First-principles data

crystal; symmetry; functional; result
Sr2B; P63/mmc; r²SCAN; "volume of the conventional unit cell (12 atoms) 461.2 Å³; volume per atom 38.43 Å³"
Nb2Ru6Ta3Ti; P4mm; SevenNet-l3i5 (machine-learned potential); "volume of the conventional unit cell (12 atoms) 193.0 Å³; volume per atom 16.08 Å³"
Ga2SeTe; P3m1; MACE-MPA-0+D3(BJ) (machine-learned potential); "unit cell volume 214.8 Å³; number of atoms in the cell 8"
AuGa3O6; P21/c; r²SCAN; unit-cell volume (40 atoms) 437.2 Å³
Al2LaTh; Amm2; r²SCAN; unit cell volume (Z = 2) 226.6 Å³
TiS2; I41/amd; LDA; "cell volume V (12 atoms) 215.8 Å³; volume per atom 17.98 Å³"
Co4Mn3; R-3; r²SCAN; conventional cell volume (hexagonal axes, 42 atoms) 484.3 Å³
Cs2RbK(O2)2; C2; r²SCAN; "volume of the unit cell 376.5 Å³; number of formula units Z 2; volume per atom 23.53 Å³"
Nd3O7Ta; Cmc21; r²SCAN; unit-cell volume (44 atoms) 638.9 Å³
CoSnSi2; P-1; r²SCAN; "volume of the unit cell (72 atoms) 1218 Å³; volume per atom 16.91 Å³"
IrPt5; C2/m; GGA-PBEsol; "unit cell volume 178.4 Å³; number of atoms in the cell 12"
O6SrTa2; C2/m; PET-OMat-S (machine-learned potential); "conventional cell volume 273.0 Å³; number of formula units Z 2"